formula & symmetry & theory & remark & result \\
\hline
rhodium(IV) fluoride & Fdd2, #43 & PBEsol+U & signs depend on the cell's orientation & piezoelectric coefficient d15 -3.8 pC/N; piezoelectric coefficient d24 -1.0 pC/N; piezoelectric coefficient d31 -0.2 pC/N; piezoelectric coefficient d32 0.8 pC/N; piezoelectric coefficient d33 -8.3 pC/N \\
ditantalum pentoxide & Cm, #8 & r²SCAN & signs depend on the cell's orientation & piezoelectric coefficient d11 -4.5 pC/N; piezoelectric coefficient d12 2.2 pC/N; piezoelectric coefficient d13 4.0 pC/N; piezoelectric coefficient d15 0.7 pC/N; piezoelectric coefficient d24 -2.2 pC/N; piezoelectric coefficient d26 5.4 pC/N \\
La3Cu3Bi4 & I-43d, #220 & r2SCAN+rVV10 and r2SCAN & signs depend on the cell's orientation & piezoelectric coefficient d14 -7.3 pC/N \\
PtO2 & P63mc & r2SCAN+rVV10 and r2SCAN & signs depend on the cell's orientation & piezoelectric coefficient d15 5.1 pC/N; piezoelectric coefficient d31 0.1 pC/N; piezoelectric coefficient d33 -0.8 pC/N \\